Computed values

Ag1 Ca3 Si3 (space group C2/m) was studied in r2SCAN, where its total spin moment per formula unit equals 0.00 μB.
B2 C1 Rh2 U1 (space group I4/mmm) was studied in r2SCAN, where its net magnetic moment equals 0.00 μB per formula unit.
TiFe2Ni3O8 (space group C2/m) was studied in LDA (VWN) (remark: doubtful; another spin order may be lower), where its total spin moment per formula unit equals 4.00 μB.
La2GaSn (space group Amm2) was studied in r2SCAN, where its magnetic moment per formula unit equals 1.02 μB.
Within r2SCAN, Bi3 Ni1 Th5 (space group P63/mcm) is found to have a magnetic moment of 0.00 μB/formula unit.
MnPd2Ga (space group Fm-3m) was studied in HSE06 (remark: another spin order may be lower), where its net magnetic moment equals 4.61 μB per formula unit.
B4 Cu1 Fe2 Pt1 (space group Pm) was studied in SCAN (remark: another spin order may be lower), where its magnetic moment equals 3.31 μB per formula unit.
Ba1 Mg1 O6 Pd2 (space group P-31m) was studied in r2SCAN, where its net magnetic moment equals 0.00 μB/formula unit.
Bi1 Rh3 Sn2 (space group P-62m) was studied in r2SCAN, where its magnetic moment per formula unit equals 0.00 μB.
Ni5 Pr1 (space group P6/mmm) was studied in TASK, where its total spin moment per formula unit equals 0.32 μB.
Within r²SCAN+rVV10, CsBaAuGe4 (space group P21/m) is found to have a total magnetic moment of 0.00 μB/formula unit.
Within r²SCAN+U, Ni15 O48 Pd1 Sr16 (space group Cm) is found to have a total magnetic moment of 0.00 μB per formula unit.
scandium iodide (ScI3) (space group P63/mmc) was studied in r²SCAN+rVV10, where its total spin moment equals 0.00 μB/formula unit.
Within r2SCAN, Mg1 Mn1 Pd6 (space group I4mm) is found to have a magnetic moment per formula unit of 5.32 μB.
Within r²SCAN+rVV10, Cl2 Cs2 I4 Re1 (space group C2/m) is found to have a net magnetic moment of 0.00 μB per formula unit.
Within HSE06, NpNi2 (space group Fd-3m) (remark: other calculations of this phase find no net moment) is found to have a total spin moment of 4.02 μB/formula unit.
Ac1 O6 Ra2 Ru1 (space group C2/m) was studied in r2SCAN, where its total magnetic moment equals 0.00 μB per formula unit.
Within r2SCAN, PtMnSb (space group I-4m2) (remark: not the ground state) is found to have a net magnetic moment of 0.00 μB/formula unit.
Fe3 Ni2 Pd3 Pt1 (space group Cm) was studied in r2SCAN (remark: another spin order may be lower), where its net moment m per formula unit equals 12.41 μB.
Within r²SCAN+rVV10, Ir1 O6 Ru1 Te1 (space group P312) is found to have a net moment of 1.00 μB/formula unit.
Within HSE06, CsAgTiO3 (space group C2/c) is found to have a magnetic moment of 0.00 μB per formula unit.
Na2Mn2As2O7(AsO4) (space group C2) was studied in r²SCAN+U (remark: the magnetic order is undecided), where its total spin moment per formula unit equals 9.0 μB.
Within r2SCAN, Fe1 Mn1 S2 (space group Pmc21) is found to have a magnetic moment of 1.0 μB per formula unit.
Within r²SCAN+rVV10, Ba1 N8 Si6 (space group Imm2) is found to have a magnetic moment of 0.00 μB per formula unit.